Q: What does RPBE give for a (001)-oriented BHf4N2 surface [No. 12]?
A: The adsorption energy of N by RPBE is -2.49 eV.

Q: What does RPBE give for a (001)-oriented CuGa3Ge6Lu6Ni2Y6 surface [No. 11]?
A: The adsorption energy of N by RPBE is -0.97 eV.

Q: What does RPBE give for the (001) surface of Ac5RuS4 [I4/m]?
A: The adsorption energy of N by RPBE is -0.86 eV.

Q: What does RPBE give for a (010)-oriented MAB phase AlB2Mo2 surface?
A: The adsorption energy of N by RPBE is -0.60 eV.